When cubic Laves phase LaNi2 is calculated with MACE-MPA-0 (machine-learned potential), the cell volume V is 397.5 Å³ and the number of formula units Z is 8.